Calculated properties

* rhombohedral CdB2GeO6 (R-3): SevenNet-0 (machine-learned potential) volume per atom 10.1 A^3/atom
* rhombohedral Li2Mg2Cu (R-3m): DFT-LDA volume per atom 16.1 A^3/atom
* KNa4CuO2Se (P4/mmm), +1.5% uniaxial strain along [001]: GGA-PBEsol volume per atom 20.8 A^3/atom
* triclinic C16H12F3NO2 (P-1): r2SCAN+rVV10 volume per atom 9.9 A^3/atom